Formula  Symmetry  Method  Calculated lowest direct bandgap [eV]
rubidium niobate (RbNbO3)  R3m  r2SCAN+U  3.87
Ag1 F5 Sn1  I-4  HSE06 hybrid DFT  3.70
pyrochlore Hg2Ta2O7  -  HSE06 hybrid DFT  2.74
Na4ReN3  Cc  HSE06 hybrid DFT  3.79
CdNiF6  R-3  HSE06 hybrid DFT  4.21
B2 F1 Li3 O4  P21  HSE06 hybrid DFT  7.48
TiSnF8  C2  HSE06 hybrid DFT  6.42
KScSeS  R3m  HSE06 hybrid DFT  3.28
Li1 Mo3 O12 V1  Pm  HSE06 hybrid DFT  3.87
calcium nitride fluoride (Ca2NF)  I41/amd  HSE06 hybrid DFT  3.14
europium(II) bromide (EuBr2)  P42/mnm  r2SCAN meta-GGA  1.39
Al1 I5 Pb1  I-4  HSE06 hybrid DFT  2.68